FrHoCdSe$_{3}$ [Cmcm] was studied in r2SCAN+rVV10 (remark: 4f levels left out), where its energy above hull (E$_{hull}$) equals 0.0 meV/atom, its density equals 6.49 g cm⁻³ and its SOC-corrected formation energy equals -1.583 eV/atom. When CrF3 (R-3c) is measured, the density is 3.78 g/cm³. Within r2SCAN+U, chromic fluoride [Pm$\bar{3}$m] is found to have an energy above hull (E$_{hull}$) of 34 meV/atom and a density of 3.27 g cm⁻³. C$_{24}$H$_{18}$Cl$_{4}$Mn$_{2}$N$_{12}$ [P$\bar{1}$] was studied in r2SCAN+rVV10, where its energy above hull (E$_{hull}$) equals 230 meV/atom, its energy of cohesion equals 5.07 eV/atom and its density equals 1.76 g cm⁻³. Within r²SCAN, Tm2SiO5 [P21/c] (remark: 4f levels left out) is found to have an energy above hull (E$_{hull}$) of 16 meV/atom and a density of 7.68 g cm⁻³. Within r2SCAN+U, Sr2Co2O5 [P1] is found to have an energy above hull (E$_{hull}$) of 17 meV/atom and a density of 5.24 g cm⁻³. Within r2SCAN+rVV10, NaUCl$_{6}$ [C2/m] is found to have an energy above hull (E$_{hull}$) of 0.0 meV/atom, an energy of cohesion of 3.92 eV/atom, a density of 3.46 g cm⁻³ and a SOC-corrected formation energy of -2.061 eV/atom. VIrP [Pnma] was studied in r²SCAN, where its energy above hull (E$_{hull}$) equals 0.0 meV/atom, its energy of cohesion equals 5.87 eV/atom, its density equals 11.23 g cm⁻³ and its SOC-corrected formation energy equals -0.798 eV/atom. In experiments on Y3Au3Sb4 (I-43d), the density is 9.35 g/cm³ (directly measured density). Y$_{3}$Au$_{3}$Sb$_{4}$ [I$\bar{4}$3d] was studied in r²SCAN, where its energy above hull (E$_{hull}$) equals 0.0 meV/atom, its energy of cohesion equals 4.21 eV/atom, its density equals 9.18 g cm⁻³ and its SOC-corrected formation energy equals -0.949 eV/atom. CaFeCmHfO$_{6}$ [F$\bar{4}$3m] was studied in r2SCAN+U, where its energy above hull (E$_{hull}$) equals 231 meV/atom, its density equals 8.12 g cm⁻³, its net magnetic moment equals 0.00 μB per formula unit and its SOC-corrected formation energy equals -2.986 eV/atom. K$_{3}$NaO(NO$_{2}$)$_{2}$ [Immm] was studied in r²SCAN, where its energy above hull (E$_{hull}$) equals 55 meV/atom, its energy of cohesion equals 3.53 eV/atom and its density equals 2.10 g cm⁻³. Experimentally, BaNb2O6 (phase not stated) has a density of 5.44 g/cm³. Within r²SCAN, barium metaniobate [Pmma] is found to have an energy above hull (E$_{hull}$) of 36 meV/atom, an energy of cohesion of 6.63 eV/atom and a density of 5.48 g cm⁻³. Within r2SCAN+rVV10, bromobenzeneboronic acid [P$\bar{1}$] is found to have an energy above hull (E$_{hull}$) of 187 meV/atom, an energy of cohesion of 5.05 eV/atom and a density of 1.93 g cm⁻³.